Calculated properties

r2SCAN run on AlFeGd3S7 (space group P63) finished: rms displacement along one axis at 298 K (Gd) = 0.095 Å, rms displacement along one axis at 298 K (Fe) = 0.111 Å, rms displacement along one axis at 298 K (Al) = 0.089 Å, rms displacement along one axis at 298 K (S) = 0.092 Å
HSE06 + spin-orbit coupling run on CdGeN2 (space group I-42d), hole transport finished: Seebeck coefficient at 300 K (doping 1e+18 per cm³) = 634 μV/K, Seebeck coefficient at 300 K (doping 1e+19 per cm³) = 441 μV/K, Seebeck coefficient at 300 K (doping 1e+20 per cm³) = 275 μV/K, Seebeck coefficient at 300 K (doping 1e+21 per cm³) = 152 μV/K
r2SCAN run on CoIr3 (space group I4/mmm) finished: magnetisation = 0.57 T, spin polarisation at Fermi level = -22 %
r2SCAN run on CaGe2O7Zr (space group C2) (remark: signs depend on the cell's orientation) finished: ions' part of the Pockels coefficient (r43) = -4.27 pm/V, ions' part of the Pockels coefficient (r41) = 3.38 pm/V, ions' part of the Pockels coefficient (r32) = -1.46 pm/V, ions' part of the Pockels coefficient (r61) = 0.93 pm/V, ions' part of the Pockels coefficient (r52) = 0.75 pm/V, ions' part of the Pockels coefficient (r63) = 0.30 pm/V
r2SCAN run on MgCu2Ga4 (space group C2/m) finished: reflectance (450 nm) = 75 %, reflectance (550 nm) = 76 %, reflectance (633 nm) = 75 %, reflectance (650 nm) = 75 %
r2SCAN+rVV10 run on BaS4Tm2 (space group Pnma) finished: mean electron effective mass = 0.48 electron masses
r2SCAN+rVV10 with HSE06 band edges run on silver(110)/zirconium trisulfide (001) stack (remark: this method failed a lab check: a barrier's change between two metals on one substrate) finished: electron barrier = 0.21 eV, hole barrier = 1.76 eV
r2SCAN+rVV10 run on Br8KTcTl2 (space group P2/m) finished: states at Fermi level with spin-orbit coupling = 0.30 per eV per atom
r2SCAN run on AuNiS2 (space group P63/mmc) finished: interband ε2 (0.5 eV) = 12, interband ε2 (0.75 eV) = 4.5, interband ε2 (1 eV) = 11, interband ε2 (1.25 eV) = 30, interband ε2 (1.5 eV) = 9.6, interband ε2 (2 eV) = 8.7
r2SCAN run on Ba5Bi6O18 (space group C2/m) finished: contrast of the reflectance between polarisations at 633 nm = 1 points, mean ε2 of the transitions between bands from 800 to 2500 nm = 3.9, mean absorption of a small sphere in water from 700 to 1350 nm = 37.2 μm² per μm³, mean absorption of a small sphere in water from 400 to 700 nm = 8.7 μm² per μm³
r2SCAN run on CuGaSe4Si (space group I-4) finished: largest Pockels coefficient = 4.39 pm/V, largest n3r = 89.6 pm/V, largest n3r over the permittivity along the field = 9.29 pm/V
r2SCAN run on CaNbPd6 (space group P4/mmm) (remark: metallic, and in good metals electrons carry most of the heat) finished: bulk over shear modulus = 2.10, longitudinal sound speed = 4.91 km/s, transverse sound speed = 2.65 km/s, mean sound speed = 2.96 km/s, Debye temperature = 348 K, minimum lattice thermal conductivity = 0.89 W/(m K)